First-principles data

bismuth copper iridium oxide (BiCuIrO₅) (P1̄) by r2SCAN+U -> mean net atomic charge of Bi from Bader analysis 2.02 e, mean net atomic charge of Cu from Bader analysis 1.20 e, mean net atomic charge of Ir from Bader analysis 1.97 e, mean net atomic charge of O from Bader analysis -1.04 e
Cu-Au-In compound CuAuIn₄ (P4/mmm) by mBEEF -> formation energy from the elements -0.24 eV atom⁻¹
Sc3FeRh2 (P4/mmm) by PET-OMat-S (machine-learned potential) -> bulk modulus 124 GPa
lanthanum silver molybdenum oxide (LaAgMo₂O₈) (P3̄m1) by r²SCAN -> convex hull distance ΔE_hull 100 meV per atom, cohesive energy 5.65 eV atom⁻¹, volumetric mass density 4.37 g/cm3
C2H8Cl5Hg2N (P21/c) by r2SCAN+rVV10 -> stiffness coefficient c44 6.0 GPa, stiffness coefficient c55 5.8 GPa, stiffness coefficient c66 5.3 GPa, stiffness coefficient c15 -1.3 GPa, stiffness coefficient c25 -0.7 GPa, stiffness coefficient c35 3.6 GPa
calcium tantalum sulfide (CaTa₃S₆) (P6₃/mcm) by HSE06 -> theoretical band gap 0.00 eV
potassium zinc phosphide (K₄ZnP₂) (R3̄m) by LAK -> formation energy from the elements -0.56 eV atom⁻¹
kesterite Ag₂ZnSnS₄ by PBEsol -> lowest zone-center optical phonon frequency (negative if imaginary) 33.30 cm-1, κl,avg (300 K) 1.415 W m⁻¹ K⁻¹, lattice thermal conductivity perpendicular to the c axis at 300 K 1.453 W m⁻¹ K⁻¹, κph ∥ c at 300 K 1.341 W m⁻¹ K⁻¹, average lattice thermal conductivity of the isotopically pure crystal at 300 K 1.421 W m⁻¹ K⁻¹